Cd2 Pb1 Rb2 Se4 [C2/m]; PET-OMAD-S+D3(BJ) (machine-learned potential); cell volume V 512.2 Å³; number of atoms in the cell 18; volume per atom 28.45 Å³
LuGa2AlO6 [R3]; r2SCAN; cell volume V (hexagonal axes) 304.1 Å³; number of atoms in the cell 30; volume per atom 10.14 Å³
Bi1 F1 Pb1 Se2 [P4/nmm]; HSE06; cell volume (Z = 2) 251.5 Å³
ZrTaC [P21/m]; r2SCAN; unit-cell volume (6 atoms) 91.96 Å³; volume per atom 15.33 Å³
MgZnO2 [R3m]; LAK; cell volume V (hexagonal axes) 144.9 Å³; number of formula units Z 3
Li3 Sb1 Te4 [I4̄2m]; MACE-MPA-0 (machine-learned potential); volume of the unit cell (16 atoms) 519.3 Å³; volume per atom 32.46 Å³
Ca3 Ga4 O9 [Cmm2]; r2SCAN; cell volume 1278 Å³; number of formula units Z 6
Al3GaAs4 [P-43m]; PBEsol; conventional cell volume (8 atoms) 183.0 Å³; volume per atom 22.87 Å³
SnGeO4 [I41md]; MACE-MPA-0 (machine-learned potential); cell volume 268.1 Å³; number of formula units Z 4; volume per atom 11.17 Å³
rock-salt ScN; optB88-vdW; unit cell volume (Z = 4) 91.23 Å³
Br4 Cs1 Nb1 S1 [C2]; r2SCAN+rVV10; unit cell volume 451.4 Å³; number of atoms in the cell 14; volume per atom 32.24 Å³
Cd8 Hg3 Tc1 Te12 [P1]; r2SCAN+rVV10; conventional cell volume 828.2 Å³; number of formula units Z 1
needle-like SrHfSe₃ [Pnma]; r2SCAN+rVV10; volume of the unit cell (20 atoms) 509.0 Å³; volume per atom 25.45 Å³
H3 In2 O9 P3 [P6₃/m]; r2SCAN; conventional cell volume 463.4 Å³; number of atoms in the cell 34
Gd1 S6 Y3 [R3]; PBE; volume of the conventional unit cell (hexagonal axes) 771.9 Å³; number of atoms in the cell 30
RbSbS2 [C2/c]; PBE; conventional cell volume 553.3 Å³; number of atoms in the cell 16; volume per atom 34.58 Å³
Mg2 Tl1 Zr1 [P4/mmm]; r2SCAN; unit-cell volume (4 atoms) 86.40 Å³; volume per atom 21.60 Å³
Sc3 Ti3 Zn7 [R3m]; PBEsol; volume of the unit cell (hexagonal axes, 39 atoms) 629.5 Å³
ThRu2B2 [Fddd]; r2SCAN; conventional cell volume 594.4 Å³; number of atoms in the cell 40
F6 Mn1 Pd1 [R3̄]; r2SCAN; conventional cell volume (hexagonal axes, 24 atoms) 292.1 Å³; volume per atom 12.17 Å³
Cu1 Pt1 Ta2 [Pmm2]; r2SCAN; volume of the unit cell (4 atoms) 63.28 Å³
stannite-type Cu₂CdGeTe₄; GAM; volume of the unit cell (16 atoms) 506.0 Å³
B2 Ti1 W2 [P4/mbm]; r2SCAN; unit-cell volume (Z = 2) 112.5 Å³
Cd2 Te3 Tl2 [P4̄m2]; r2SCAN; unit cell volume (Z = 2) 492.0 Å³
Ag1 Au1 Br6 Rb2 [I4/mmm]; r2SCAN+rVV10; unit cell volume 637.8 Å³; number of atoms in the cell 20; volume per atom 31.89 Å³
As1 Nb3 P2 [Cc]; r2SCAN; unit cell volume 395.3 Å³; number of atoms in the cell 24
As4 Co4 K1 La1 [P4/mmm]; r2SCAN; cell volume V 187.6 Å³; number of atoms in the cell 10
PtIn2 [Fm-3m]; PBEsol; volume of the conventional unit cell (12 atoms) 258.9 Å³
AlB2As3 [P3m1]; LDA; cell volume 96.37 Å³; number of atoms in the cell 6; volume per atom 16.06 Å³
Al2 Ca1 Ni1 Zn1 [I4mm]; HSE06; unit cell volume (Z = 2) 182.7 Å³
Nb3 O8 V3 [P2₁/m]; r2SCANh; unit cell volume (Z = 2) 309.7 Å³; volume per atom 11.06 Å³
Ba3 La3 Lu1 O9 [R3]; r2SCAN; unit-cell volume (hexagonal axes, 48 atoms) 909.4 Å³; volume per atom 18.94 Å³